[r2SCAN+rVV10 with HSE06 band edges] ML arsenene on a Mg (10-10) electrode (remark: this method failed a lab check: a barrier's change between two contacts, against spectra): n-SBH = 0.493 eV, p-SBH = 1.611 eV
[r2SCAN meta-GGA] triclinic gold indium antimonide Au5In2Sb2 [P-1], antimony-121 Mössbauer spectra: isomer shift (IS) at the Sb site relative to InSb = -1.74 mm/s, eQV_zz(Sb) = 0.84 mm/s
[r2SCAN meta-GGA] hexagonal zirconium copper antimonide Zr5CuSb3 [P6_3/mcm]: shear modulus = 73 GPa, tensile modulus = 183 GPa
[r2SCAN+rVV10] Pm-3m NiAl(110) on P4/nmm LaOF(101) (remark: this method failed a lab check: work of separation): work of separation (WoS) = 1.08 J m-2
[r2SCAN with HSE06 band edges] orthorhombic dysprosium zinc sulfide Dy2ZnS4 [Pnma], H interstitial (H(i)), under the most favorable growth conditions for the defect (remark: further charges may be stable): E_f(q = +1, EF = E_VBM) = -0.26 eV, E_f(q = -1, EF = E_VBM) = 3.73 eV
[HSE06, corrected for spin-orbit coupling] Re2C [P63/mmc]: formation energy per atom = -0.1 eV per atom
[r2SCAN meta-GGA] orthorhombic lead zirconium oxide (PbZrO3) [Pnma] (remark: has imaginary modes): clamped-ion dielectric permittivity ε(∞) = 5.93, RI = 2.43, birefringence = 0.028, normal-incidence reflectivity from ε∞ = 0.174, electronic polarizability volume = 10.5 Å³ per formula unit, maximum polar-mode LO frequency ωLO = 639 cm⁻¹; vs experimental value: PbZrO3 (Pbam): electronic permittivity = 4.8, refractive index = 2.16 (at 589 nm, least principal value)
[r2SCAN meta-GGA] tetragonal lanthanum mercury germanide La2HgGe2 [P4/mbm]: density of states at the Fermi level = 0.51 per eV per atom
[r2SCAN+U+rVV10] monoclinic C2H6MnO6 [P2_1/c]: maximum spin moment within an atomic sphere = 4.28 μB, mean spin-splitting energy over the uppermost 1 eV of the occupied bands = 0.005 eV, average spin splitting within 1 eV above the conduction band minimum = 0.021 eV
[HSE06 hybrid DFT] orthorhombic rhodium sesquisulfide (Rh2S3) [Pbcn], S 2p3/2 level: binding energy with respect to the top of the valence band = 161.39 eV
[r2SCAN with HSE06 band edges] orthorhombic Ca1 O8 Te1 Zr2 [Cmmm], Nb at the Zr position (Nb(Zr)): number of unpaired electrons (q = +1) = 0.00, number of unpaired electrons (q = 0) = 1, number of unpaired electrons (q = -1) = 0.00
[LAK] monoclinic Mo-Ag compound Mo5Ag3 [C2/m] (remark: doubtful: it includes the strain energy of another functional's geometry): formation energy per atom = 0.7 eV per atom
[r2SCAN+rVV10] Sn5SbTe4 [I4/m]: number of electrons in occupied 5s states per Sn atom = 1.8, band center ε_5s − EF of occupied Sn states = -6.35 eV, number of electrons in occupied 5p states per Sn atom = 2.1, number of electrons in occupied 5s states per Sb atom = 1.6, band center ε_5s − EF of occupied Sb states = -9.18 eV, number of electrons in occupied 5p states per Sb atom = 3.4
[PET-OMAD-S (machine-learned potential)] hexagonal La-Sc-Cu compound LaScCu4 [P6/mmm] (remark: doubtful: it relaxed to a cell whose proportions differ from the given one's by over 8%): C44 = 9.11 GPa, Poisson's ratio (Hill) = 0.387, longitudinal sound speed in the polycrystalline material = 3.831 km/s, isotropic aggregate VS = 1.645 km/s, Debye characteristic temperature from elastic data = 214.1 K
[HSE06 hybrid DFT] tetragonal Br2 O1 Rb4 [I4/mmm]: calculated direct gap Eg^dir = 1.71 eV, calculated band gap with SOC = 1.71 eV
[r2SCAN+U+rVV10] monoclinic thallium manganese titanium chloride TlMnTiCl6 [Cc]: magnetization M = 0.7 μB per atom